DFT results

- Y₃AsSe₂ (#71): PBEsol logarithmic average phonon frequency ω_log 15.5 meV, clean-limit London penetration depth 44 nm, superconducting coherence length in the clean limit 4168 nm, product λ⟨ω²⟩ of EPC constant and mean square phonon frequency 113 meV²
- Ti₂Ge (#189): r2SCAN basal-plane resistivity due to electron-phonon scattering at 300 K 93.12 uOhm cm, phonon-limited electrical resistivity ρc at 300 K 16.34 uOhm cm, electron-phonon coupling strength λ 0.228, 300 K electron mean free path 6.756 nm
- HfCoAl3 (Pnma): r2SCAN CIELAB lightness L* 73, CIE 1976 a* coordinate 3, CIELAB b* (+ yellow, − blue) -4, chroma C* 5
- I41/amd Mo2N(001) on Pm-3m TiRu(100): r2SCAN+rVV10 ideal work of separation (W_sep) 5.69 J/m², shortest distance across the interface 2.01 Å, contact potential difference Φ(Mo₂N) − Φ(TiRu) -0.355 eV